{"formula": "Ag(C8H6ON4S)(PF6)", "sg": "Cm", "xc": "r2SCAN+rVV10", "effective hole mass parallel to b [m₀]": 1.2, "effective hole mass along a direction 2° from the a axis [m₀]": 1.5, "effective mass of holes at 2° to the ab-plane normal [m₀]": 12}
{"formula": "Li4MnSi2S7", "sg": "Cc", "xc": "r²SCAN", "effective mass of holes at an angle of 22° to [101] [m₀]": 8.7, "effective mass of holes at an angle of 6° to [10−1] [m₀]": 15, "effective hole mass parallel to b [m₀]": 38}